Simulation summary

Within r2SCAN-L, Cu3Au-type PtCu3 is found to have a DOS within ~0.4 eV of E_F of 0.437 states/eV per atom. Within r2SCAN+rVV10, ZnInGeAs3 in Cm (at 300 K) is found to have a single-grain lattice thermal conductivity κ_l (a axis, 100 nm grain) of 5.2 W/m-K, a b-axis κ_ph within one 100 nm crystallite of 7.2 W/m-K and a κ_L ∥ c (within one 100 nm grain) of 5.0 W/m-K. Within SOGGA, CsNaO2Cl in Cm is found to have a ΔE_f of -1.16 eV per atom. La4N2S3 in C2/c (at 300 K) was studied in r2SCAN meta-GGA, where its median heat-carrier MFP equals 29 nm, its median group velocity of heat-carrying phonons equals 2.6 km/s and its median heat-carrier lifetime equals 11 ps. Fe3Pd6Au in P2_1/m, monoclinic was studied in r2SCAN meta-GGA, where its g(E_F) equals 0.52 per eV per atom. Within DFT (PBEsol), CsCl-type LaAg in Pm-3m, cubic is found to have a ΔE_f of -0.23 eV per atom. Within HSE06 hybrid DFT, Ti4C2GeCd in P-6m2, hexagonal (remark: doubtful: it includes the strain energy of another functional's geometry) is found to have a ΔE_f of -0.80 eV per atom. YPt5Al in P4/mmm, tetragonal was studied in r2SCAN meta-GGA, where its resistivity–mean free path product along the worst axis equals 16.0 ×10⁻¹⁶ Ω m².